Simulation summary

Calculations on triclinic AsPO2F6 in No. 2 with rVV10 yield a unit cell volume of 263.3 Å³ and a number of formula units Z of 2.
With PET-OMat-S (machine-learned potential), we obtain for CuPt-ordered InGaSb2 in R3m a unit cell volume (hexagonal axes) of 399.8 Å³ and a number of formula units Z of 3.
Calculations on tetragonal SnCl2F in No. 139 with PBEsol+D3(BJ) yield a unit cell volume of 460.6 Å³ and a number of formula units Z of 4.
Calculations on Y3FeNi2Al3 in P-62m with DFT (r2SCAN) yield a unit cell volume (Z = 1) of 165.6 Å³.
With DFT (PBEsol), we obtain for In2AlPBi2 in I-4m2 a unit cell volume of 376.8 Å³, a number of formula units Z of 2 and a volume per atom of 31.40 Å³.
Calculations on ZnCdTe2 in P-4m2 with bond-order (force field) yield a unit cell volume of 122.4 Å³ and a number of formula units Z of 1.
Calculations on orthorhombic Ba3SrSn8 in No. 31 with DFT (PBEsol) yield a unit cell volume of 801.8 Å³ and a number of atoms in the cell of 24.
Calculations on monoclinic WMo2Ge2Si4 in No. 12 with DFT (r2SCAN) yield a unit cell volume of 251.1 Å³ and a number of formula units Z of 2.
With DFT (LDA), we obtain for tetragonal CaGa2Se4 (calcium selenogallate) in No. 82 a unit cell volume of 345.0 Å³ and a number of atoms in the cell of 14.
Calculations on orthorhombic Lu2In3Ga3 in No. 25 with DFT (PBE) yield a unit cell volume of 173.1 Å³ and a number of formula units Z of 1.
Calculations on trigonal RbK5P2 in No. 156 with Hartree-Fock yield a unit cell volume (8 atoms) of 317.8 Å³.
Calculations on antiperovskite Ca3PbO in Pm-3m with MACE-MPA-0 (machine-learned potential) yield a unit cell volume of 118.1 Å³ and a number of formula units Z of 1.
Calculations on Li2PdSe2 in Immm with DFT (PBE) yield a unit cell volume of 215.8 Å³ and a number of atoms in the cell of 10.
Calculations on rhombohedral ZrSHBr in No. 160 with rVV10 yield a unit cell volume (hexagonal axes) of 220.7 Å³ and a number of formula units Z of 3.
With PET-OMat-S (machine-learned potential), we obtain for YZn2Al in Amm2 a unit cell volume (16 atoms) of 301.4 Å³ and a volume per atom of 18.84 Å³.
With MACE-MPA-0 (machine-learned potential), we obtain for triclinic Li3GaAs2Mo2O14 in No. 2 a unit cell volume (22 atoms) of 263.4 Å³.